First-principles data

We ran r²SCAN on Sr₂MgCu₆Zn intermetallic (C2/m) and found that its interband contribution to ε_2 at 3 eV is 5.9 and its interband contribution to ε_2 at 5 eV is 3.7.

We ran r²SCAN on Pd₃Ag intermetallic (I4/mmm) and found that its interband contribution to ε_2 at 0.5 eV is 94, its interband contribution to ε_2 at 0.75 eV is 71, its interband contribution to ε_2 at 1 eV is 45, its interband contribution to ε_2 at 1.25 eV is 37, its interband contribution to ε_2 at 1.5 eV is 27 and its interband contribution to ε_2 at 2 eV is 18.

We ran r²SCAN on CeMnAl₂ intermetallic (Cmcm) and found that its interband contribution to ε_2 at 3 eV is 18 and its interband contribution to ε_2 at 5 eV is 8.8.

When Ti₅Rh₄Ir intermetallic (P4/mmm) is calculated with r²SCAN, the interband contribution to ε_2 at 3 eV is 22 and the interband contribution to ε_2 at 5 eV is 13.

When Hf2Zr6Pd3Ag (P4/mmm) is calculated with r²SCAN, the interband contribution to ε_2 at 0.5 eV is 38, the interband contribution to ε_2 at 0.75 eV is 45, the interband contribution to ε_2 at 1 eV is 40, the interband contribution to ε_2 at 1.25 eV is 27, the interband contribution to ε_2 at 1.5 eV is 30 and the interband contribution to ε_2 at 2 eV is 29.

We ran r2SCAN+rVV10 on Ba₂CaPt₄Bi₃ intermetallic (P4̄m2) and found that its interband contribution to ε_2 at 0.5 eV is 44, its interband contribution to ε_2 at 0.75 eV is 36, its interband contribution to ε_2 at 1 eV is 20, its interband contribution to ε_2 at 1.25 eV is 15, its interband contribution to ε_2 at 1.5 eV is 13 and its interband contribution to ε_2 at 2 eV is 15.

When the potassium protactinium tungsten oxide K₂PaWO₆ (Fm3̄m) is calculated with r²SCAN, the interband contribution to ε_2 at 0.5 eV is 4.0, the interband contribution to ε_2 at 0.75 eV is 1.1, the interband contribution to ε_2 at 1 eV is 0.53, the interband contribution to ε_2 at 1.25 eV is 3.3, the interband contribution to ε_2 at 1.5 eV is 5.3 and the interband contribution to ε_2 at 2 eV is 1.1.

We ran r²SCAN on Mg₂Ti₄CN (P3̄m1) and found that its interband contribution to ε_2 at 3 eV is 11 and its interband contribution to ε_2 at 5 eV is 8.5.

We ran r²SCAN on Y₄NiCu₃ intermetallic (Pm) and found that its interband contribution to ε_2 at 3 eV is 9.0 and its interband contribution to ε_2 at 5 eV is 4.9.

When the strontium palladium silicide Sr₂PdSi₃ (P6/mmm) is calculated with r²SCAN, the interband contribution to ε_2 at 0.5 eV is 32, the interband contribution to ε_2 at 0.75 eV is 18, the interband contribution to ε_2 at 1 eV is 17, the interband contribution to ε_2 at 1.25 eV is 11, the interband contribution to ε_2 at 1.5 eV is 11 and the interband contribution to ε_2 at 2 eV is 9.0.

We ran r²SCAN on Sr2Au6InGa (C2/m) and found that its interband contribution to ε_2 at 0.5 eV is 99, its interband contribution to ε_2 at 0.75 eV is 42, its interband contribution to ε_2 at 1 eV is 32, its interband contribution to ε_2 at 1.25 eV is 31, its interband contribution to ε_2 at 1.5 eV is 21 and its interband contribution to ε_2 at 2 eV is 12.

When PtAu₂In₄ intermetallic (P1̄) is calculated with r²SCAN, the interband contribution to ε_2 at 0.5 eV is 73, the interband contribution to ε_2 at 0.75 eV is 47, the interband contribution to ε_2 at 1 eV is 36, the interband contribution to ε_2 at 1.25 eV is 30, the interband contribution to ε_2 at 1.5 eV is 25 and the interband contribution to ε_2 at 2 eV is 20.

When SrLaMg₄ intermetallic (F4̄3m) is calculated with r²SCAN, the interband contribution to ε_2 at 0.5 eV is 93, the interband contribution to ε_2 at 0.75 eV is 98, the interband contribution to ε_2 at 1 eV is 49, the interband contribution to ε_2 at 1.25 eV is 27, the interband contribution to ε_2 at 1.5 eV is 18 and the interband contribution to ε_2 at 2 eV is 8.4.

When CaPtGe (P21/c) is calculated with r²SCAN, the interband contribution to ε_2 at 0.5 eV is 19, the interband contribution to ε_2 at 0.75 eV is 23, the interband contribution to ε_2 at 1 eV is 27, the interband contribution to ε_2 at 1.25 eV is 31, the interband contribution to ε_2 at 1.5 eV is 28 and the interband contribution to ε_2 at 2 eV is 17.

When the yttrium platinum copper boride Y₂Pt₆CuB (R3̄m) is calculated with r²SCAN, the interband contribution to ε_2 at 3 eV is 12 and the interband contribution to ε_2 at 5 eV is 7.4.

We ran r²SCAN on AuGaAl intermetallic (P4₂/mmc) and found that its interband contribution to ε_2 at 0.5 eV is 35, its interband contribution to ε_2 at 0.75 eV is 14, its interband contribution to ε_2 at 1 eV is 8.1, its interband contribution to ε_2 at 1.25 eV is 6.5, its interband contribution to ε_2 at 1.5 eV is 6.0 and its interband contribution to ε_2 at 2 eV is 7.1.

When HfTa₃V₈ intermetallic (P3m1) is calculated with r²SCAN, the interband contribution to ε_2 at 3 eV is 20 and the interband contribution to ε_2 at 5 eV is 12.

When the potassium cerium copper phosphide KCeCu₂P₂ (P3̄m1) is calculated with r²SCAN, the interband contribution to ε_2 at 0.5 eV is 3.4, the interband contribution to ε_2 at 0.75 eV is 1.0, the interband contribution to ε_2 at 1 eV is 1.5, the interband contribution to ε_2 at 1.25 eV is 3.0, the interband contribution to ε_2 at 1.5 eV is 6.7 and the interband contribution to ε_2 at 2 eV is 12.

When Y₃Ir₃Al intermetallic (Cmcm) is calculated with r²SCAN, the interband contribution to ε_2 at 3 eV is 13 and the interband contribution to ε_2 at 5 eV is 7.7.

We ran r²SCAN on Y₈C₄O₃ (C2/m) and found that its interband contribution to ε_2 at 3 eV is 5.3 and its interband contribution to ε_2 at 5 eV is 4.8.

We ran r²SCAN on the palladium gold sulfide Pd₆Au₅S (Immm) and found that its interband contribution to ε_2 at 0.5 eV is 69, its interband contribution to ε_2 at 0.75 eV is 57, its interband contribution to ε_2 at 1 eV is 42, its interband contribution to ε_2 at 1.25 eV is 35, its interband contribution to ε_2 at 1.5 eV is 32 and its interband contribution to ε_2 at 2 eV is 20.

When the barium chromium nitride Ba₃CrN₃ (P6₃/m) is calculated with r²SCAN, the interband contribution to ε_2 at 0.5 eV is 0.23, the interband contribution to ε_2 at 0.75 eV is 4.3, the interband contribution to ε_2 at 1 eV is 5.6, the interband contribution to ε_2 at 1.25 eV is 4.3, the interband contribution to ε_2 at 1.5 eV is 3.0 and the interband contribution to ε_2 at 2 eV is 3.2.

We ran r²SCAN on MnNi₅ intermetallic (P6̄2m) and found that its interband contribution to ε_2 at 0.5 eV is 77, its interband contribution to ε_2 at 0.75 eV is 40, its interband contribution to ε_2 at 1 eV is 41, its interband contribution to ε_2 at 1.25 eV is 36, its interband contribution to ε_2 at 1.5 eV is 31 and its interband contribution to ε_2 at 2 eV is 21.

We ran r²SCAN on Ti2CuAs3 (P-4m2) and found that its interband contribution to ε_2 at 0.5 eV is 22, its interband contribution to ε_2 at 0.75 eV is 34, its interband contribution to ε_2 at 1 eV is 32, its interband contribution to ε_2 at 1.25 eV is 22, its interband contribution to ε_2 at 1.5 eV is 20 and its interband contribution to ε_2 at 2 eV is 19.